Calculated properties

| Crystal | Symmetry | Theory | Result |
|---|---|---|---|
| V(AsO4)F | Pna21 | r²SCAN+U+rVV10 | net magnetic moment per formula unit 1.00 μB |
| Ni2WO4(O2) | Pbcn | r²SCAN+U | net moment 0.00 μB per formula unit |
| YbBe<sub>11</sub>Se<sub>12</sub> | P31m | hybrid DFT (HSE06) | net magnetic moment per formula unit 0.00 μB |
| VFePt2 | P4/mmm | DFT (r2SCAN) | total magnetic moment per formula unit 0.00 μB |